Computed values

* ordered AlP₀.₆As₀.₄ (Cm, No. 8): HISS calculated E_gap 2.45 eV
* Nb₂SeS₂ (C222₁, No. 20): r2SCAN+rVV10 calculated E_gap 0.26 eV
* hafnium carbodiimide (Pbcn, No. 60): DD-RSH-CAM with spin-orbit coupling calculated E_gap 5.09 eV
* TiTaCAs (P3̄m1, No. 164): r²SCAN calculated E_gap 0.00 eV